Calculated properties

crystal	symmetry	functional	result
2H-Si	-	Tersoff (force field)	unit cell volume (4 atoms) 80.14 Å³
Fe-Co-Ni-Al compound Fe4CoNi3Al8	Pm-3m	PET-OMat-S (machine-learned potential)	unit cell volume (16 atoms) 187.9 Å³
CaPbSe2 (calcium lead selenide)	R-3m	PBEsol	unit cell volume (hexagonal axes, Z = 3) 324.4 Å³; volume per atom 27.03 Å³
Ti-Ta-Mo compound TiTaMo2	Pmmm	SevenNet-l3i5 (machine-learned potential)	unit cell volume (4 atoms) 66.00 Å³
rock-salt PuP	-	BEEF-vdW	unit cell volume 186.7 Å³; number of formula units Z 4
CsCuSe4 (cesium copper selenide)	P212121	r2SCAN+rVV10	unit cell volume (Z = 4) 687.1 Å³
CaSi2	Fm-3m	revPBE	unit cell volume 294.8 Å³; number of atoms in the cell 12; volume per atom 24.56 Å³
Cs2CuAuH6 (cesium copper gold hydride)	I4/mmm	r²SCAN	unit cell volume (Z = 2) 358.4 Å³
TiNi3-type ThPd3	P63/mmc	MACE-MPA-0 (machine-learned potential)	unit cell volume (16 atoms) 299.3 Å³; volume per atom 18.71 Å³
HfW3Si8	Cmmm	PET-OMAD-S (machine-learned potential)	unit cell volume 334.3 Å³; number of atoms in the cell 24
BiZn8Sc15O32 (bismuth zinc scandium oxide)	R-3m	HSE06	unit cell volume (hexagonal axes) 2034 Å³; number of atoms in the cell 168; volume per atom 12.11 Å³
Rb3K3Se2S4	P-62m	r2SCAN+rVV10	unit cell volume (12 atoms) 398.8 Å³
Co	Fd-3m	LDA	unit cell volume 255.1 Å³; number of atoms in the cell 24
CaO	P63/mmc	HSE06	unit cell volume (Z = 2) 55.10 Å³
La-Ag compound LaAg2	Fd-3m	vdW-DF-C09	unit cell volume (24 atoms) 535.1 Å³
LiCl·H2O	Pmma	r²SCAN	unit cell volume 111.7 Å³; number of formula units Z 2; volume per atom 11.17 Å³
SrB2C2	I4/mcm	r²SCAN	unit cell volume 475.2 Å³; number of atoms in the cell 40
Hf3TiC2N2	P4/mmm	r2SCAN+SOC	unit cell volume 92.17 Å³; number of formula units Z 1; volume per atom 11.52 Å³
FrKGaAgCl6	F-43m	PBEsol	unit cell volume 1030 Å³; number of atoms in the cell 40
B4SbAs3	P-43m	AM05	unit cell volume (Z = 1) 117.2 Å³; volume per atom 14.65 Å³
Sn2Pb3Si3 (tin lead silicide)	Cmm2	HSE06	unit cell volume 490.8 Å³; number of formula units Z 2
γ''-FeN	-	SevenNet-0 (machine-learned potential)	unit cell volume (8 atoms) 75.69 Å³; volume per atom 9.462 Å³
TaZrN2 (tantalum zirconium nitride)	P4/mmm	PBEsol	unit cell volume 44.19 Å³; number of atoms in the cell 4; volume per atom 11.05 Å³
Ti-Ta-Nb-Ru compound TiTaNbRu3	P3m1	PBEsol	unit cell volume (6 atoms) 90.33 Å³
HgZnS2 (mercury zinc sulfide)	P3m1	LDA	unit cell volume 86.13 Å³; number of formula units Z 1
In2Ga2AlAs5 (indium gallium aluminum arsenide)	I-4m2	LDA	unit cell volume 485.7 Å³; number of formula units Z 2; volume per atom 24.29 Å³
CaRuPb2O6 (calcium ruthenium lead oxide)	R-3	SevenNet-l3i5 (machine-learned potential)	unit cell volume (hexagonal axes, 30 atoms) 433.7 Å³
La-Au-Ga compound LaAuGa6	P4/mmm	PET-OMAD-S (machine-learned potential)	unit cell volume (8 atoms) 155.0 Å³; volume per atom 19.37 Å³
HfWTi2O8	P-4m2	CHGNet 0.3.0 (machine-learned potential)	unit cell volume (12 atoms) 154.5 Å³
Mg3(TeO3)2Br2	C2/m	r2SCAN+rVV10	unit cell volume 460.2 Å³; number of atoms in the cell 26; volume per atom 17.70 Å³
V2Si2O7	P-1	r2SCAN+U	unit cell volume (Z = 1) 118.8 Å³; volume per atom 10.80 Å³
La5Pt2Sb	I4/mcm	r²SCAN	unit cell volume 956.5 Å³; number of atoms in the cell 32